Computed values

| formula | space group | functional | result |
|---|---|---|---|
| ordered Ge₀.₂₅Si₀.₇₅O₂ | P3 | r²SCAN | conventional cell volume (12 atoms) 193.8 Å³ |
| HInO₂ | Pmn2₁ | r²SCAN | unit-cell volume 80.28 Å³; number of formula units Z 2 |